First-principles data

r2SCAN+U+rVV10 run on MnCr2O8 (P-3) finished: E_exfol = 18.5 meV/Å²
r2SCAN+rVV10 run on MgSc₂I₆ (C2/m) finished: E_exfol = 13.2 meV/Å², layer exfoliation energy (ΔE_exf) = 63 meV per atom, ionisation energy of the monolayer = 4.14 eV, monolayer electron affinity χ = 3.85 eV